First-principles data

rocksalt lead monotelluride, Pb-site Tl, at the allowed chemical potentials that minimize its formation energy | r²SCAN+rVV10 with HSE06 band edges (remark: further charges may be stable) | formation energy at the VBM for charge state +1 0.55 eV | formation energy at the VBM for charge state 0 0.36 eV | formation energy at the VBM for charge state -1 0.40 eV
Cd4MgSe5 [I-4], Mg-site vanadium, at the allowed chemical potentials that minimize its formation energy | r²SCAN+rVV10 with HSE06 band edges | formation energy at the VBM for charge state +3 -0.35 eV | formation energy at the VBM for charge state +2 -0.53 eV | formation energy at the VBM for charge state +1 -0.48 eV | formation energy at the VBM for charge state 0 1.16 eV | formation energy at the VBM for charge state -1 4.04 eV
Ti2Sr5N6 [C2/c], missing N atom, 8f position, fractional coordinates 0.06, 0.48, 0.38, synthesis conditions most favouring the defect | r²SCAN with HSE06 band edges | formation energy at the VBM for charge state +3 -1.27 eV | formation energy at the VBM for charge state +2 -1.44 eV | formation energy at the VBM for charge state +1 -0.25 eV | formation energy at the VBM for charge state 0 2.15 eV
SrGa2O4 [P21], N on O's site, site 2a at 0.43 0.17 0.26, in the growth that favours it most | r²SCAN with HSE06 band edges | formation energy at the VBM for charge state +1 1.41 eV | formation energy at the VBM for charge state 0 2.47 eV | formation energy at the VBM for charge state -1 5.17 eV
Zn5Te4S [Imm2], Te vacancy, site 4d at 0 0.3 0.29, in the growth that favours it most | r²SCAN+rVV10 with HSE06 band edges | formation energy at the VBM for charge state +2 0.93 eV | formation energy at the VBM for charge state +1 1.98 eV | formation energy at the VBM for charge state 0 1.97 eV | formation energy at the VBM for charge state -1 3.60 eV | formation energy at the VBM for charge state -2 4.87 eV | formation energy at the VBM for charge state -3 7.34 eV
Ga2Ba4O7 [P21/c], Ba-site K, at (0.25, 0.55, 0.79), Wyckoff 4e, for the growth condition that minimizes the defect's E_f | r²SCAN with HSE06 band edges | formation energy at the VBM for charge state +1 1.16 eV | formation energy at the VBM for charge state -1 2.08 eV
LSO (lutetium monosilicate), interstitial Lu, at the allowed chemical potentials that minimize its formation energy | r²SCAN with HSE06 band edges | formation energy at the VBM for charge state +3 -7.05 eV | formation energy at the VBM for charge state +2 -2.44 eV | formation energy at the VBM for charge state +1 2.76 eV | formation energy at the VBM for charge state 0 8.26 eV | formation energy at the VBM for charge state -1 14.14 eV
BaYAgTe3 [Cmcm], Zr on Y's site, in the growth that favours it most | r²SCAN+rVV10 with HSE06 band edges (remark: further charges may be stable) | formation energy at the VBM for charge state +1 -0.17 eV | formation energy at the VBM for charge state 0 0.68 eV | formation energy at the VBM for charge state -1 2.22 eV
BaZn2As2O8 [P21/c], interstitial H atom, at the allowed chemical potentials that minimize its formation energy | r²SCAN with HSE06 band edges | formation energy at the VBM for charge state +1 -2.21 eV | formation energy at the VBM for charge state 0 1.89 eV | formation energy at the VBM for charge state -1 5.25 eV
CdAg2SiSe2S2 [C2], missing Si atom, at the allowed chemical potentials that minimize its formation energy | r²SCAN with HSE06 band edges | formation energy at the VBM for charge state +2 1.19 eV | formation energy at the VBM for charge state +1 1.74 eV | formation energy at the VBM for charge state -1 3.15 eV | formation energy at the VBM for charge state -2 4.36 eV | formation energy at the VBM for charge state -3 6.59 eV | formation energy at the VBM for charge state -4 8.62 eV
alpha-titanium nitride iodide [Pmmn], Ti-site Ce, chemical potential limit: equilibrium with host decomposition phases | r²SCAN+rVV10 with HSE06 band edges (remark: further charges may be stable) | formation energy at the VBM for charge state +2 2.14 eV | formation energy at the VBM for charge state 0 2.17 eV
Os2Mg4LiH13 [P63/mmc], interstitial Li, chemical potential limit: equilibrium with host decomposition phases | r²SCAN with HSE06 band edges (remark: further charges may be stable) | formation energy at the VBM for charge state +1 -2.73 eV | formation energy at the VBM for charge state 0 1.38 eV
Ag2CdSnTe2Se2 [Fmm2], Se vacancy, in the growth that favours it most | r²SCAN+rVV10 with HSE06 band edges (remark: further charges may be stable) | formation energy at the VBM for charge state 0 1.58 eV
LaSi2P6 [Cmc21], interstitial H, in the growth that favours it most | r²SCAN with HSE06 band edges | formation energy at the VBM for charge state +1 0.45 eV | formation energy at the VBM for charge state -1 2.42 eV
BaGaSnH [P3m1], interstitial Sn, in equilibrium with the phases into which the crystal would decompose | r²SCAN with HSE06 band edges | formation energy at the VBM for charge state +2 2.90 eV | formation energy at the VBM for charge state +1 3.71 eV | formation energy at the VBM for charge state 0 4.53 eV
YLa3O6 [R-3], O-site F, 18f position, fractional coordinates 0.03, 0.21, 0.41, synthesis conditions most favouring the defect | r²SCAN with HSE06 band edges | formation energy at the VBM for charge state +1 -3.95 eV | formation energy at the VBM for charge state 0 1.00 eV | formation energy at the VBM for charge state -1 6.12 eV